We ran PET-OMAD-S (machine-learned potential) on Nb4SeS3 [No. 187] and found that its conventional cell volume is 125.7 Å³, its number of formula units Z is 1 and its volume per atom is 15.72 Å³.

When BeB2O4 [No. 6] is calculated with r²SCAN, the cell volume is 49.35 Å³, the number of atoms in the cell is 7 and the volume per atom is 7.050 Å³.

We ran r²SCAN on K4GeO4 (potassium orthogermanate) [No. 2] and found that its volume of the conventional unit cell is 329.4 Å³ and its number of formula units Z is 2.

When Mg5STeSe3 [Cm] is calculated with HSE06, the cell volume is 535.5 Å³, the number of atoms in the cell is 20 and the volume per atom is 26.78 Å³.

When Sc4ZrTaCo6 [I4/mmm] is calculated with PBEsol, the unit cell volume is 354.3 Å³ and the number of atoms in the cell is 24.

We ran r²SCAN on YCo3Ag3 [No. 63] and found that its unit cell volume is 1366 Å³ and its number of formula units Z is 12.

When La4SnPbGe4 [No. 83] is calculated with r²SCAN, the unit cell volume is 269.2 Å³ and the number of formula units Z is 1.

We ran PET-OMat-S (machine-learned potential) on PrPt5 [No. 65] and found that its volume of the unit cell is 226.3 Å³, its number of atoms in the cell is 12 and its volume per atom is 18.85 Å³.

When CaAl2Te4 [No. 66] is calculated with PET-OMat-S (machine-learned potential), the cell volume is 910.8 Å³, the number of atoms in the cell is 28 and the volume per atom is 32.53 Å³.

When Ag3Zn [No. 64] is calculated with r²SCAN, the cell volume V is 526.7 Å³ and the number of atoms in the cell is 32.

When LaNiRuSi2 [I-4m2] is calculated with r²SCAN, the cell volume V is 170.6 Å³ and the number of formula units Z is 2.

We ran r²SCAN on alpha-NaFeO2-type SrHfN2 and found that its unit cell volume (hexagonal axes, 12 atoms) is 171.2 Å³.

We ran PBEsol on Ga7N3Sb2As2 [No. 1] and found that its cell volume is 253.6 Å³, its number of atoms in the cell is 14 and its volume per atom is 18.11 Å³.

We ran rev-vdW-DF2 on GaBiS [C2/m] and found that its conventional cell volume is 323.8 Å³, its number of atoms in the cell is 12 and its volume per atom is 26.98 Å³.

When CdHgS2 [No. 160] is calculated with PET-OMAD-S (machine-learned potential), the volume of the conventional unit cell (hexagonal axes) is 300.2 Å³ and the number of atoms in the cell is 12.

We ran OFR2 on BaAu3Si [No. 160] and found that its cell volume V (hexagonal axes) is 341.4 Å³ and its number of formula units Z is 3.

When TiSn2 [I4/mcm] is calculated with HSE06, the cell volume V (12 atoms) is 270.3 Å³.

When C34H54S2 [No. 2] is calculated with r2SCAN+D3(BJ) (remark: doubtful: the cell isn't fully relaxed), the cell volume (Z = 1) is 725.6 Å³ and the volume per atom is 8.062 Å³.

When LaMn3Rh4O12 [Im-3] is calculated with HSE06, the unit-cell volume is 420.0 Å³ and the number of atoms in the cell is 40.

When RuNiAl2 [No. 225] is calculated with LDA, the conventional cell volume (16 atoms) is 194.7 Å³.

We ran r²SCAN on K2BeSiO4 [I-4] and found that its unit cell volume is 199.7 Å³ and its number of formula units Z is 2.

We ran PBEsol on La4PAsSb2 [No. 10] and found that its unit cell volume (8 atoms) is 243.5 Å³ and its volume per atom is 30.44 Å³.

When HfMoS3Te [No. 156] is calculated with LDA, the cell volume V (6 atoms) is 118.8 Å³ and the volume per atom is 19.80 Å³.

We ran r²SCAN on Be2ZnCdSe4 [No. 6] and found that its unit cell volume (8 atoms) is 168.4 Å³.

We ran PET-OMat-S (machine-learned potential) on powellite (calcium molybdenum oxide) and found that its cell volume (24 atoms) is 322.6 Å³ and its volume per atom is 13.44 Å³.

When Ba4InGa5Si2 [No. 44] is calculated with r²SCAN, the cell volume V (24 atoms) is 692.6 Å³.

We ran r²SCAN on Ba2Zr2O5 [Imma] and found that its volume of the unit cell (36 atoms) is 598.7 Å³.

We ran PET-OMAD-S (machine-learned potential) on ZrTa6C7 [No. 166] and found that its unit cell volume (hexagonal axes) is 468.4 Å³ and its number of atoms in the cell is 42.

When PtNiSi2 [No. 11] is calculated with PBEsol, the unit cell volume (8 atoms) is 107.1 Å³.

We ran CHGNet 0.3.0 (machine-learned potential) on CrB-type scandium monosilicide and found that its unit cell volume is 146.4 Å³, its number of formula units Z is 4 and its volume per atom is 18.30 Å³.

When YAlN2 [No. 123] is calculated with rSCAN, the cell volume is 48.10 Å³, the number of atoms in the cell is 4 and the volume per atom is 12.02 Å³.

We ran OFR2 on rock-salt sodium iodide and found that its cell volume (Z = 4) is 259.5 Å³.